At the r2SCAN level, wolframite InTaO₄ [#13] (ε_biax = -0.5% in the (001) plane) shows a directionally averaged hole effective mass (harmonic mean) of 2.002 m_e, an energy relative to the unstrained structure of 0.698 meV per atom and a direction-averaged in-plane stress σ_ip (positive for tension) of -1.548 GPa.

According to PBEsol, LiAgAl₂Se₄ [#121] (remark: doubtful) has a directionally averaged hole effective mass (harmonic mean) of 0.860 m_e.

At the LMBJ level, Zn₂HgS₂Te [#119] (under an applied pressure of 6 GPa) shows a directionally averaged hole effective mass (harmonic mean) of 0.358 m_e.

According to GLLB-SC, Y2SeO6 [I-42m] (-1% biaxial strain in the (110) plane) (remark: doubtful) has a directionally averaged hole effective mass (harmonic mean) of 2.082 m_e.

At the PBEsol level, TaAlSeCl4 [C2] shows a directionally averaged hole effective mass (harmonic mean) of 0.385 m_e.

At the TASK level, CaGa2SiN4 [I-42m] shows a directionally averaged hole effective mass (harmonic mean) of 1.035 m_e.

According to PBEsol, CsNbCl₆ [#166] (remark: doubtful) has a directionally averaged hole effective mass (harmonic mean) of 2.050 m_e.

According to r2SCAN, LiZrPdIn [F-43m] has a directionally averaged hole effective mass (harmonic mean) of 0.612 m_e.

At the PBEsol level, KTlGeCl₅Br [#44] (remark: doubtful) shows a directionally averaged hole effective mass (harmonic mean) of 1.133 m_e.

At the PBEsol level, MgCd3SSe3 [P3m1] (-3% biaxial strain in the (0001) plane) shows a directionally averaged hole effective mass (harmonic mean) of 0.274 m_e, an energy relative to the unstrained structure of 13.61 meV per atom and a direction-averaged in-plane stress σ_ip (positive for tension) of -2.668 GPa.

At the PBEsol level, Na₂Ag₃Br₅ [#12] (remark: doubtful) shows a directionally averaged hole effective mass (harmonic mean) of 0.762 m_e.

According to TASK, Ba4PbSeI2 [P2/m] (remark: doubtful) has a directionally averaged hole effective mass (harmonic mean) of 0.563 m_e.

According to r2SCAN, Pb₂Sn₂Se₂STe [#8] (remark: doubtful) has a directionally averaged hole effective mass (harmonic mean) of 0.144 m_e.

At the LDA level, Cd2AgAlTe4 [I-42m] shows a directionally averaged hole effective mass (harmonic mean) of 0.214 m_e.

According to mTASK, SrSn₅Te₆ [#12] has a directionally averaged hole effective mass (harmonic mean) of 0.075 m_e.

At the SCAN level, HfCl₄ [#13] (ε_biax = +1% in the (001) plane) (remark: doubtful) shows a directionally averaged hole effective mass (harmonic mean) of 1.764 m_e.

According to MS2, GaAl₂N₃ [#44] (remark: doubtful) has a directionally averaged hole effective mass (harmonic mean) of 0.648 m_e.

According to rVV10, C₅H₃At₂N [#42] (remark: doubtful) has a directionally averaged hole effective mass (harmonic mean) of 0.902 m_e.

According to r2SCAN+rVV10, Cs₂TaSBr₅ [#107] (remark: doubtful) has a directionally averaged hole effective mass (harmonic mean) of 1.362 m_e.

At the TASK level, orthorhombic MgSiN₂ [#33] shows a directionally averaged hole effective mass (harmonic mean) of 1.403 m_e.

According to LAK, MgBeSi₂As₄ [#82] (ε_biax = -2% in the (001) plane) has a directionally averaged hole effective mass (harmonic mean) of 0.294 m_e, an energy relative to the unstrained structure of 6.866 meV per atom and a direction-averaged in-plane stress σ_ip (positive for tension) of -2.578 GPa.

According to rVV10, Ge4SF6 [R3] has a directionally averaged hole effective mass (harmonic mean) of 1.241 m_e, a Hill shear modulus of 8.12 GPa, an E_VRH of 21.56 GPa, a single-crystal elastic constant C11 of 32.94 GPa and a single-crystal elastic constant C12 of 16.65 GPa.

According to GLLB-SC, cubic perovskite CsPbCl₃ has a directionally averaged hole effective mass (harmonic mean) of 0.240 m_e.

According to HLE16, C₂₀H₁₆ [#2] (under an applied pressure of 4.5 GPa) (remark: doubtful) has a directionally averaged hole effective mass (harmonic mean) of 2.951 m_e.

According to r2SCAN, Li2Ta2Se3S [P3m1] has a directionally averaged hole effective mass (harmonic mean) of 0.632 m_e, a Hill shear modulus of 55.08 GPa, an E_VRH of 134.2 GPa, a single-crystal elastic constant C11 of 182.5 GPa and a single-crystal elastic constant C12 of 46.13 GPa.

According to PBEsol, Ga₃Al₃P₄Sb₂ [#25] has a directionally averaged hole effective mass (harmonic mean) of 0.269 m_e, a Hill shear modulus of 41.29 GPa, an E_VRH of 104.1 GPa, a ν (Hill average) of 0.261 and a hardness (Vickers, empirical estimate) of 6.234 GPa.

Experimentally, unstrained ZnTe (zincblende, F-43m) has a hole mass of 0.65 m_e (300 K). At the PBEsol+D3 level, wurtzite ZnTe [#186] (ε_biax = -3% in the (11-20) plane) shows a directionally averaged hole effective mass (harmonic mean) of 0.207 m_e, an energy relative to the unstrained structure of 12.94 meV per atom and a direction-averaged in-plane stress σ_ip (positive for tension) of -2.138 GPa.

According to PBEsol, Y2Si2Se7 [C2/m] has a directionally averaged hole effective mass (harmonic mean) of 0.414 m_e, a Hill shear modulus of 16.98 GPa, an E_VRH of 44.63 GPa, a ν (Hill average) of 0.314 and a polycrystalline P-wave velocity of 3.798 km/s.

According to AK13, Cd₂MgS₂Te [#119] (remark: doubtful) has a directionally averaged hole effective mass (harmonic mean) of 0.770 m_e.

At the LDA level, YSiO [#166] shows a directionally averaged hole effective mass (harmonic mean) of 0.714 m_e and a median optical transition energy E_med of 3.491 eV.

According to vdW-DF2, PbB₂GeO₆ [#148] has a directionally averaged hole effective mass (harmonic mean) of 1.820 m_e.

According to GLLB-SC, ZnSnSSe [#186] (ε_biax = +1% in the (0001) plane) has a directionally averaged hole effective mass (harmonic mean) of 0.661 m_e.